Simulation summary

With HSE06 with spin–orbit coupling, we obtain for conduction-band electrons in chalcopyrite AlInAs2 a max. power factor/τ (T = 300 K) of 3.4 ×10¹⁰ W/(m K² s), a max. power factor/τ (T = 600 K) of 23 ×10¹⁰ W/(m K² s) and a max. power factor/τ (T = 900 K) of 60 ×10¹⁰ W/(m K² s).

Calculations on conduction-band electrons in tetragonal Ti3HfBa4O12 (I4mm) with HSE06 with spin–orbit coupling yield a max. power factor/τ (T = 300 K) of 10 ×10¹⁰ W/(m K² s), a max. power factor/τ (T = 600 K) of 35 ×10¹⁰ W/(m K² s) and a max. power factor/τ (T = 900 K) of 63 ×10¹⁰ W/(m K² s).